Simulation summary

formula & space group & theory & elastic constant (C46) [GPa] \\
\hline
SrPt$_4$As$_6$ & C2/c, #15 & DFT (r2SCAN) & -2.2 \\